First-principles data

LaBa2TeO6 [I4/m] by DFT (r2SCAN) => bandgap calculated with spin–orbit coupling (SOC) 0.00 eV